{"compound": "AgRhS2", "space_group": "P2_1/m", "method": "DFT-r2SCAN", "bulk modulus [GPa]": 98}